Simulation summary

- GaIrFeHf [#216]: r²SCANh+SOC calculated largest E_g near the Fermi energy 0.806 eV, calculated electronic gap between occupied and empty levels 0.806 eV
- Ba4PTe2I [#139]: TPSS effective mass of electrons 0.36 m_e
- corundum-type Mg4Ta2O9 [P-3c1]: r²SCANh (remark: the highest of several in any direction) ν_LO(Γ) 821 cm⁻¹
- MnCr6V2 [#12]: r2SCAN meta-GGA minimum Cr–Cr interatomic distance 2.55 Å, nearest-neighbour V–Cr distance 2.55 Å, nearest-neighbour V–Mn distance 2.55 Å
- CoLa6Te2 [#189]: r²SCAN+rVV10 volume per atom 30 Å³/atom
- AgEuSb [#194]: r²SCAN+rVV10 unscreened plasma energy of the conduction electrons 1.53 eV, smallest principal Drude plasma energy ħω_p 0.97 eV, lowest volume plasmon energy E_p 12.26 eV, total solar absorptance of an opaque surface 58 %, VLT (10 nm film) 20 %, width of the hyperbolic frequency range 0.00 eV
- Rh2TiV3 [#99]: PET-OMat-S (machine-learned potential) lowest optical phonon frequency at Γ (imaginary shown as negative) 90.41 cm⁻¹
- Ga8Au2Ni3 [#65]: r2SCAN meta-GGA plasma frequency 5.58 eV, root mean square (RMS) electron velocity on the Fermi surface 7.36 ×10⁵ m/s, product of resistivity and mean free path 12.7 ×10⁻¹⁶ Ω m², smallest principal plasma frequency 5.14 eV, largest intraband plasma frequency 5.88 eV, electrical resistivity times electron mean free path (ρ·λ) for transport along the best axis 11.8 ×10⁻¹⁶ Ω m²
- Sr2Cu3O5 [Cmmm], Br substituting for O (site 1 of 3), 20% Br: DFT (PBEsol) DOS near E_F (about ±0.4 eV) 0.168 states/eV per atom
- Mn3OsB [P4mm]: r2SCAN meta-GGA highest magnetic moment on any atom 2.79 μB, magnetisation μ_0M 0.00 T, absolute value of the spin polarization at E_F 0.00 %, energy of the lowest non-ferromagnetic order relative to the ferromagnetic state -165 meV per magnetic atom
- Al3Cu2Ir [#164]: MACE-MPA-0 (machine-learned potential) Voigt–Reuss–Hill shear modulus 46.88 GPa, E_VRH 128.7 GPa, elastic tensor component C11 255.9 GPa, elastic tensor component C12 130.4 GPa, elastic tensor component C13 105.3 GPa, elastic tensor component C33 322.1 GPa
- beta-MnB: r2SCAN meta-GGA (remark: without LO-TO splitting) highest phonon wavenumber at q = 0 (without LO–TO splitting) 777 cm⁻¹
- Ir3GdB2 [#191]: r2SCAN meta-GGA volume-normalised absorption cross-section of a small spherical particle in water over 400–700 nm 11 μm²/μm³, volume-normalised absorption cross-section of a small spherical particle in water over 700–1350 nm 4.4 μm²/μm³
- CrMg2CaSe4 [#69]: HSE06 hybrid DFT (remark: not the ground state) volume per atom 22 Å³/atom
- GaZnAg3Mg [#11]: r2SCAN meta-GGA interband ε_2 at 3 eV 8.5, interband ε_2 at 5 eV 2.6
- NbTaBaO6 [#2]: r²SCANh (remark: without LO-TO splitting) highest phonon wavenumber at q = 0 (without LO–TO splitting) 792 cm⁻¹